r²SCAN gives RhPdBe2 in P4/mmm a r2SCAN resistivity of a square wire of width 8 nm at 300 K of 18.0 uOhm cm.
r²SCAN predicts that NaWO3 in Im-3 has a r2SCAN resistivity of a square wire of width 8 nm at 300 K of 16.2 uOhm cm.
r²SCAN predicts that BaNi2Al9 in P6/mmm has a r2SCAN resistivity of a square wire of width 8 nm at 300 K of 35.7 uOhm cm.
r²SCAN gives HfCu2Zn in Fm-3m a r2SCAN resistivity of a square wire of width 8 nm at 300 K of 28.4 uOhm cm.
r²SCAN gives Ni3InGa2 in P6/mmm a r2SCAN resistivity of a square wire of width 8 nm at 300 K of 7.7 uOhm cm.
r²SCAN gives K5CdP in P-6m2 a r2SCAN resistivity of a square wire of width 8 nm at 300 K of 23.3 uOhm cm.
r²SCAN predicts that YZnGa in P63mc has a r2SCAN resistivity of a square wire of width 8 nm at 300 K of 48.1 uOhm cm.
r²SCAN predicts that AlB2-type MgB2 in P6/mmm has a r2SCAN resistivity of a square wire of width 8 nm at 300 K of 17.6 uOhm cm.
r²SCAN predicts that SrCu2Si in R-3m has a r2SCAN resistivity of a square wire of width 8 nm at 300 K of 21.5 uOhm cm.
r²SCAN gives ScPtZn in Cmcm a r2SCAN resistivity of a square wire of width 8 nm at 300 K of 18.1 uOhm cm.
r²SCAN predicts that Ni3InSnS2 in R-3m has a r2SCAN resistivity of a square wire of width 8 nm at 300 K of 32.6 uOhm cm.
r²SCAN predicts that K2PtC6Sb2 in P-3m1 has a r2SCAN resistivity of a square wire of width 8 nm at 300 K of 30.5 uOhm cm.
r²SCAN gives Li2CuP in P63/mmc a r2SCAN resistivity of a square wire of width 8 nm at 300 K of 54.9 uOhm cm.
r²SCAN gives CsNi2Sb2 in C2/m a r2SCAN resistivity of a square wire of width 8 nm at 300 K of 57.3 uOhm cm.
r²SCAN predicts that MgCu2Si2 in I4/mmm has a r2SCAN resistivity of a square wire of width 8 nm at 300 K of 22.2 uOhm cm.
r²SCAN predicts that Zr2CSe MAX phase in P63/mmc has a r2SCAN resistivity of a square wire of width 8 nm at 300 K of 44.2 uOhm cm.
r²SCAN gives Pa4Co4InSn3 in P-43m a r2SCAN resistivity of a square wire of width 8 nm at 300 K of 148.8 uOhm cm.
r²SCAN predicts that HoCuAl2 in Cmcm has a r2SCAN resistivity of a square wire of width 8 nm at 300 K of 42.5 uOhm cm.
r²SCAN predicts that CsCl-type TiRu has a r2SCAN resistivity of a square wire of width 8 nm at 300 K of 25.7 uOhm cm.
r²SCAN gives Nb2N3 in P-4m2 a r2SCAN resistivity of a square wire of width 8 nm at 300 K of 62.3 uOhm cm.
r²SCAN predicts that LiPt3Sn2 in P6/mmm has a r2SCAN resistivity of a square wire of width 8 nm at 300 K of 8.7 uOhm cm.
r²SCAN predicts that Ni4Be3Si3 in P3m1 has a r2SCAN resistivity of a square wire of width 8 nm at 300 K of 17.3 uOhm cm.
r²SCAN gives ScRh2Tl in Fm-3m a r2SCAN resistivity of a square wire of width 8 nm at 300 K of 57.7 uOhm cm.
r²SCAN predicts that ScTaC2 in I41/amd has a r2SCAN resistivity of a square wire of width 8 nm at 300 K of 47.4 uOhm cm.
r²SCAN predicts that HfTiOs2 in P4/mmm has a r2SCAN resistivity of a square wire of width 8 nm at 300 K of 29.9 uOhm cm.
r²SCAN predicts that MgNiZnSi in P63mc has a r2SCAN resistivity of a square wire of width 8 nm at 300 K of 20.4 uOhm cm.
r²SCAN predicts that HfSi in Cmcm has a r2SCAN resistivity of a square wire of width 8 nm at 300 K of 32.7 uOhm cm.
r²SCAN gives DyIr3B2 in P6/mmm a r2SCAN resistivity of a square wire of width 8 nm at 300 K of 36.2 uOhm cm.
r²SCAN gives Lu2NiIr in Fm-3m a r2SCAN resistivity of a square wire of width 8 nm at 300 K of 13.5 uOhm cm.
r²SCAN gives Li2NiSi in F-43m a r2SCAN resistivity of a square wire of width 8 nm at 300 K of 16.9 uOhm cm.
r²SCAN gives rocksalt ScBi a r2SCAN resistivity of a square wire of width 8 nm at 300 K of 68.7 uOhm cm.
r²SCAN predicts that LiCuH3 in Pm-3m has a r2SCAN resistivity of a square wire of width 8 nm at 300 K of 18.4 uOhm cm.